Crystal; Space group; Case; Method; Remark; E_f [eV atom⁻¹]
Y2TiWO8; I-4; -; DFT-r2SCAN; -; -3.3
titanium tin oxide (Ti₃SnO₈); P2, no. 3; -; r²SCAN+rVV10; -; -3.0
C₁₆H₂₄AgKN₄O₁₂; I4/m, no. 87; -; r²SCAN+rVV10; -; -0.6
intermetallic Sr₂NiZn₇; P4̄m2, no. 115; -; DFT-r2SCAN; -; -0.2
Mn₃Po(SeO₃)₈; P1̄, no. 2; -; DFT-HSE06; -; -1.0
lead selenide (PbSe₃); P2₁/m, no. 11; -; r²SCAN+rVV10; -; -0.2
sodium platinum tin telluride (Na₁₆PtSn₄Te₁₂); I23, no. 197; -; DFT-HSE06; -; -0.8
C6H4Cl5NSTe2; P-1; -; r²SCAN+rVV10; -; -0.2
hafnium zirconium tin sulfide (HfZrSnS₆); Cm, no. 8; -; r²SCAN+rVV10; -; -1.4
Zr₄GeN₂S; P6̄m2, no. 187; -; DFT-r2SCAN; -; -1.5
CaAl2Si2-type BaMg₂As₂; -; -; PET-OMat-S (machine-learned potential); -; -0.9
scandium hafnium iridium boride (Sc₂HfIr₅B₂); P4/mbm, no. 127; -; DFT-r2SCAN; -; -1.0
(MgₓMn₁₋ₓ)₂Si (x = 0.619); Fm3̄m, no. 225; statistically disordered mixed crystal; DFT-r2SCAN; -; -0.1
RbLi2InBrCl5; P1; -; DFT (LDA); doubtful: it includes the strain energy of another functional's geometry; -1.7
CaTiTeO₆; P312, no. 149; -; DFT-r2SCAN; -; -2.4
intermetallic Nb₁₂In₃Al; Pmmm, no. 47; -; DFT-r2SCAN; -; -0.1